Computed values

* FeW$_8$ [I4/mmm, #139]: r²SCAN Fe spin moment magnitude (with SOC) 2.72 μ_B
* MoWZn$_2$O$_6$ [P2$_1$/c, #14]: r²SCAN+U W spin moment magnitude (with SOC) 0.49 μ_B, Mo spin moment magnitude (with SOC) 1.74 μ_B, total spin magnetization with SOC 3.97 μB per formula unit
* IrCo$_4$Ti [F$\bar{4}$3m, #216]: r²SCAN Ti spin moment magnitude (with SOC) 0.64 μ_B, Co spin moment magnitude (with SOC) 1.90 μ_B, Ir spin moment magnitude (with SOC) 0.64 μ_B, total spin magnetization with SOC 6.97 μB per formula unit
* Ba2NbWO6 [Fm-3m]: r²SCAN+U W spin moment magnitude (with SOC) 1.31 μ_B
* CoFr$_3$F$_6$ [P$\bar{1}$, #2]: r²SCAN+U Co spin moment magnitude (with SOC) 3.15 μ_B
* TaCrScO$_6$ [P4$_2$nm, #102]: r²SCAN+U Cr spin moment magnitude (with SOC) 1.78 μ_B, total spin magnetization with SOC 2.00 μB per formula unit
* AcCs$_2$F$_6$ [P$\bar{6}$2m, #189]: r²SCAN F spin moment magnitude (with SOC) 0.15 μ_B, total spin magnetization with SOC 0.97 μB per formula unit
* SnCu$_3$Cs$_2$F$_{12}$ [P2$_1$/c, #14]: r²SCAN+U Cu spin moment magnitude (with SOC) 0.80 μ_B
* GaCmI [P$\bar{3}$m1, #164]: r²SCAN+rVV10 absolute local spin moment on curium including SOC 6.71 μ_B
* AgPbF4 [I4/mcm]: r²SCAN Ag spin moment magnitude (with SOC) 0.55 μ_B
* AcNiPuS4 [P-1]: r²SCAN Ni spin moment magnitude (with SOC) 0.98 μ_B, Pu spin moment magnitude (with SOC) 4.34 μ_B
* NpTl$_2$Te$_2$O$_8$ [P$\bar{1}$, #2]: r²SCAN+U Np spin moment magnitude (with SOC) 0.75 μ_B